Simulation summary

Na2ScSbSe4 in #10
functional: WC
cell volume V (Z = 1): 192.1 Å³

LiSrH2F in #164
functional: r2SCAN meta-GGA
volume of the unit cell (Z = 3): 165.3 Å³

Ga4NP3 in #156
functional: MACE-MPA-0 (machine-learned potential)
unit cell volume: 148.6 Å³
number of formula units Z: 1
volume per atom: 18.57 Å³

CsTlO2 in #92
functional: r2SCAN+rVV10
cell volume: 336.0 Å³
number of atoms in the cell: 16

ZrCo2BSi in #107
functional: r2SCAN+rVV10
conventional cell volume (10 atoms): 116.3 Å³
volume per atom: 11.63 Å³

filled skutterudite LaRu4Sb12
functional: r2SCAN meta-GGA
cell volume: 814.0 Å³
number of formula units Z: 2

Ba4Cu2O7 in #65
functional: r2SCAN meta-GGA
cell volume V: 500.0 Å³
number of atoms in the cell: 26
volume per atom: 19.23 Å³

Sc3Sn in #194
functional: r2SCAN+SOC
unit cell volume (8 atoms): 182.2 Å³

CdZn2PBr3 in Pm
functional: PET-OMAD-S+D3(BJ) (machine-learned potential)
unit cell volume: 179.5 Å³
number of formula units Z: 1

Ta8MoGa2Sn in #15
functional: r2SCAN meta-GGA
unit-cell volume (Z = 4): 838.1 Å³
volume per atom: 17.46 Å³

CuZn5Te6 in #156
functional: PET-OMat-S (machine-learned potential)
cell volume (Z = 1): 346.6 Å³

AgBiO2 in #166
functional: revPBE+D3(BJ)
conventional cell volume (hexagonal axes, Z = 3): 183.2 Å³

Al2PAs in #156
functional: GFN1-xTB (tight binding)
cell volume: 85.77 Å³
number of atoms in the cell: 4

SnHg3ZnS5 in R3m
functional: MACE-MPA-0 (machine-learned potential)
unit cell volume (hexagonal axes): 805.0 Å³
number of formula units Z: 3
volume per atom: 26.83 Å³

MgAgCl3 in #148
functional: r2SCAN meta-GGA
cell volume (hexagonal axes): 669.7 Å³
number of atoms in the cell: 30

TaW5Mo in #42
functional: r2SCAN meta-GGA
volume of the conventional unit cell (28 atoms): 451.2 Å³